Calculated properties

L12 ScGa3 in Pm-3m, Cd substituting for Ga, 1 in 24
functional: vdW-DF2
remark: doubtful: it includes the strain energy of another functional's geometry
ΔE_sub: 0.4 eV

CaLa5 in P4/mmm, Zr substituting for Ca, 1 in 4
functional: r2SCAN+SOC
ΔE_sub: 0.8 eV